DFT results

Formula, Method, Remark, Phonon contribution to the thermal conductivity at 300 K [W/m-K]
a-Fe0.39Co0.31B0.2Si0.1, r2SCAN, a learned potential made the glass; this method failed its lab check, 0.89
a-Co0.74B0.19P0.07, r2SCAN, a learned potential made the glass; this method failed its lab check, 0.90
a-Fe0.44B0.32Co0.24, r2SCAN, a learned potential made the glass; this method failed its lab check, 0.88
a-Fe0.66Co0.2Y0.14, r2SCAN, a learned potential made the glass; this method failed its lab check, 0.70
amorphous Fe65Nb20Si15, r2SCAN, a learned potential made the glass; some cells are partly ordered; this method failed its lab check, 0.75
amorphous Ni83P11Zr6, r2SCAN, a learned potential made the glass; some cells are partly ordered; this method failed its lab check, 0.91
a-Co0.79Hf0.15Mo0.06, r2SCAN, a learned potential made the glass; this method failed its lab check, 0.65
a-Mg0.54Ti0.21Fe0.18Ni0.07, r2SCAN, a learned potential made the glass; the alloy has partly unmixed; this method failed its lab check, 0.71
amorphous Hf80Fe20, r2SCAN, a learned potential made the glass; this method failed its lab check, 0.45